tetragonal ScZrZn2 (P4/mmm, #123) | DFT (r2SCAN) | total magnetic moment: 0.45 μB per formula unit